Task: estimate the MS0 result for orthorhombic Au4Pd (space group Immm, No. 71).
Answer: density of states within about 0.2 eV of the Fermi level 0.354 states/eV per atom

Q: What does optB88-vdW give for a film, in (001) orientation, of In6Ir4Ba (~10 Å thick, indexed on the ordered crystal's axes, outermost In replaced by Ga)?
A: The density of states within about 0.2 eV of the Fermi level is 0.660 states/eV per atom.

Q: What does LAK give for hexagonal Nb2WS6 (space group P-6m2, No. 187)?
A: The density of states within about 0.2 eV of the Fermi level is 0.587 states/eV per atom.

Q: What does HSE06 give for cubic Ru3Ge (space group Pm-3m, No. 221)?
A: The density of states within about 0.2 eV of the Fermi level is 0.624 states/eV per atom, the spin polarisation near the Fermi level is -63.77 %, the shear modulus (Hill average) is 37.06 GPa, the Young's modulus (Hill average) is 105.7 GPa, the elastic constant C11 is 264.7 GPa and the elastic constant C12 is 225.0 GPa.

Q: What does r2SCAN+SOC give for the tetragonal ThAsS(100) surface (space group P4/nmm, No. 129) (6.0-Å-thick slab)?
A: The density of states within about 0.2 eV of the Fermi level is 0.354 states/eV per atom.

Task: estimate the optB88-vdW result for BaCaTaNbO6 (space group F-43m) (+1% uniaxial strain along [001]).
Answer: density of states within about 0.2 eV of the Fermi level 0.284 states/eV per atom, energy relative to the unstrained cell 1.206 meV/atom and uniaxial stress, positive in tension 2.992 GPa

Task: estimate the r²SCAN result for trigonal B4N2PAs (space group P3m1, No. 156) (+2.25% shear deformation between [11-20] and [0001]).
Answer: density of states within about 0.2 eV of the Fermi level 0.041 states/eV per atom, energy relative to the unstrained cell 2.211 meV/atom and shear stress 3.406 GPa

Task: estimate the PBEsol result for LaTiNi2Ge2 (space group P-3m1).
Answer: density of states within about 0.2 eV of the Fermi level 0.644 states/eV per atom, shear modulus (Hill average) 64.43 GPa, Young's modulus (Hill average) 164.8 GPa, elastic constant C11 243.3 GPa, elastic constant C12 95.27 GPa and elastic constant C13 71.44 GPa